Calculated properties

compound & space group & system & functional & remark & result \\
\hline
AgRhGeS$_4$ & Imma & at 600 kelvin & r2SCAN & - & 50% thermal conductivity accumulation frequency at 100 nm grain size 54 cm-1; 90% thermal conductivity accumulation frequency at 100 nm grain size 186 cm-1 \\
BaLaCl$_4$ & C2/c & - & r²SCAN+rVV10 & - & Ba 5d contribution to N(E$_F$) in states per eV per Ba atom 0.042; La 5d contribution to N(E$_F$) in states per eV per La atom 0.21; La 4f contribution to N(E$_F$) in states per eV per La atom 0.21; Cl 3p contribution to N(E$_F$) in states per eV per Cl atom 0.002 \\
YRuO3 & Pnma & - & r2SCAN & - & incompressibility 204 GPa \\
PrMnGeO$_5$ & P-1 & - & r²SCAN+U & - & cell volume per atom 13 Å³/atom \\
amorphous Zn50Ge26In13Sn11 oxide & - & - & r²SCAN+rVV10 & a learned potential made the glass & material density 5.62 g/cc \\
CGe$_7$ & Pmm2 & - & PBEsol & without LO-TO splitting & highest phonon wavenumber at q = 0 (without LO–TO splitting) 585 cm-1 \\
β-HfMo2O8 & C2/c & - & GW (G₀W₀@r²SCAN) & - & theoretical bandgap energy 4.8 eV \\
Mg$_3$CdTe$_4$ & P-4m2 & fluorine-on-tellurium substitution, 2g site at (0, 0.5, 0.63) & r²SCAN+rVV10 with HSE06 band edges & - & ε(+/-) − E$_v$ 1.66 eV; E$_c$ − ε(+/-) 1.11 eV \\
Rb$_3$Th$_2$NpN$_6$ & C2/m & - & r²SCAN shifted to the HSE06 gap+SOC & - & theoretical absorption threshold measured from the band-gap energy 0.01 eV; direct absorption onset at α = 10 μm⁻¹ 2.88 eV; α$_{dir}$(589 nm) 3.8 per μm; η$_{max}$ of an ideal 0.5 μm thick solar cell (direct transitions only) 22.5 % \\
Ni$_2$SbTe & Pbcm & - & r2SCAN & - & 450 nm reflectance 38 %; 550 nm reflectance 58 %; 633 nm reflectance 67 %; 650 nm reflectance 69 % \\
monoclinic Ca2LaRuO6 (calcium lanthanum ruthenium oxide) & Pc & (0 1 0) slab, O-terminated, with O and CaO beneath & r2SCAN & - & E$_{surf}$ 1.1 J/m^2 \\
K8CaTe6 & I-42m & - & r²SCAN+rVV10 & - & wavelength of the reflectance dip 600 nm; reflectance at the dip 10 % \\
ML molybdenum ditelluride supported on hafnium nitride (100) & - & - & r²SCAN+rVV10 & - & unrelaxed separation energy per unit area 1.56 J/m^2; interfacial spacing 3.02 Å; WF of the contact 2.30 eV; vacuum level (VL) shift due to the added sheet 1.93 eV \\
LiRh$_2$Ge & Fm-3m & - & r2SCAN & - & Drude plasma frequency 6.33 eV; rms electron group velocity at E$_F$ 8.76 ×10⁵ m/s; ρλ 10.9 ×10⁻¹⁶ Ω m² \\
W2MoS6 & P3m1 & - & r²SCAN+SOC & The undoped crystal's own electrons and holes change the coefficient by 10 μV/K or more up to 10¹⁸ per cm³ at 900 K, and the second set's often at heavier doping and lower temperature too. Those values hang on the gap, and on giving electrons and holes the same relaxation time. r2SCAN usually makes a gap too narrow. HSE06 gives these bands a gap of 1.35 eV & undoped electrical conductivity over relaxation time at 600 K 0.00035 ×10¹⁸ per Ω m s; undoped electrical conductivity over relaxation time at 900 K 0.015 ×10¹⁸ per Ω m s \\
LaCu4Zn8 & I4/mmm & - & r2SCAN & - & N(E$_F$) 0.43 per eV per atom \\
ScAu/c-BN(001) Schottky junction & - & - & r2SCAN & - & interface energy E$_{int}$ 2.05 J/m^2 \\
VZn5Ag2 & I4/mmm & on the lattice of VAu5Ag2 & HSE06 & - & magnetic moment per atom 0.2 μ_B/atom \\
AlPS2Se2 & P222 & neutral Al vacancy (next to 4 S), 24-atom cell, from the pure elements & r²SCAN+D3(BJ) & - & defect formation enthalpy ΔH$_f$ 5.3 eV \\
MoTeSe on ZrS2 & - & - & r²SCAN+rVV10 with HSE06 band edges & - & conduction band step from ZrS$_2$ to MoTeSe 0.748 eV \\
SrAu$_2$O$_4$ & I4$_1$/a & holes & r²SCAN+SOC & - & max. power factor/τ (T = 300 K) 11 ×10¹⁰ W/(m K² s); max. power factor/τ (T = 600 K) 20 ×10¹⁰ W/(m K² s); max. power factor/τ (T = 900 K) 24 ×10¹⁰ W/(m K² s) \\
KBaNpO$_4$ & I4mm & - & HSE06 & - & theoretical bandgap energy 2.6 eV \\
Mg$_3$La$_3$NiPd$_2$ & P-62m & - & HSE06 & doubtful: it includes the strain energy of another functional's geometry & formation energy -0.6 eV per atom \\
Ti$_2$Rh$_6$B & Fm-3m & - & r2SCAN & - & lightness (L*) 83; colour parameter a* 1; colour coordinate b* -6; chroma in the CIE L*a*b* colour space 6 \\